Calculated properties

Task: estimate the DFT-r2SCAN result for LaPtCu (P6₃/mmc).
Answer: elastic constant (C11) 144 GPa, elastic constant (C12) 122 GPa, elastic constant (C13) 68.8 GPa, elastic constant (C33) 101 GPa and elastic constant (C44) 21.5 GPa

Q: What does WC give for In₄Al₂N₃As₃ (P3m1) (remark: doubtful: it includes the strain energy of another functional's geometry)?
A: The formation energy is -0.1 eV per atom.

Q: What does r2SCAN with spin–orbit coupling give for mobile holes (h⁺) in SnP₂S₆ (R3)?
A: The Seebeck coefficient at 300 K (doping 1e+18 per cm³) is 650 μV/K, the Seebeck coefficient at 300 K (doping 1e+19 per cm³) is 452 μV/K, the Seebeck coefficient at 300 K (doping 1e+20 per cm³) is 256 μV/K and the Seebeck coefficient at 300 K (doping 1e+21 per cm³) is 99 μV/K.

Task: estimate the r2SCAN+rVV10 result for amorphous Ge67Ta16Ti10Al7 oxide (remark: a learned potential made the glass).
Answer: density 4.429 g/cm³, Young's modulus 63.589 GPa, mean coordination of the cations 4.452, mean bond length 1.803 Å and formation energy -2.182 eV/atom

Task: estimate the DFT-r2SCAN result for CaMgPd2Ga2 (P-3m1).
Answer: reflectance (450 nm) 42 %, reflectance (550 nm) 77 %, reflectance (633 nm) 79 % and reflectance (650 nm) 79 %

Q: What does r2SCAN+rVV10 give for Ag2GaAlSe4 (I-4)?
A: The rms displacement at 298 K (Se, c) is 0.141 Å and the rms displacement at 298 K (Se, perpendicular to c) is 0.122 Å.

Q: What does DFT (LDA) give for Pb₃Sn₂Se₂Te₃(1 0 0) (C2/m) (thickness t = 6.4 Å)?
A: The surface electron affinity is 4.5 eV.

Q: What does r2SCAN+rVV10 give for RbK2Np3S8 (Cm)?
A: The net magnetic moment is 0.6 μB per atom.

Q: What does DFT-r2SCAN give for MgCuGa (Imma)?
A: The bulk modulus is 89 GPa.

Task: estimate the r2SCAN+rVV10 result for Ba4RhNBr2 (P2/m).
Answer: mean Bader charge (Ba) 1.26 e, mean Bader charge (Rh) -1.52 e, mean Bader charge (N) -1.84 e and mean Bader charge (Br) -0.83 e

Task: estimate the DFT-r2SCAN result for KLaWO₅ (P2₁2₁2₁).
Answer: shear modulus 19 GPa and Young's modulus 50 GPa

Q: What does DFT-HSE06 give for HfPN₃ (C2/c)?
A: The computed least direct gap is 4.04 eV, the computed band gap with spin-orbit coupling is 3.55 eV and the computed least direct gap with spin-orbit coupling is 4.03 eV.